Computed values

[r2SCAN+rVV10] hafnium ditelluride/ML platinum diselenide: unrelaxed work of separation = 0.250 J/m², spacing = 3.53 Å, work function of the contact = 4.88 eV, change of vacuum level on adding the sheet = 0.0485 eV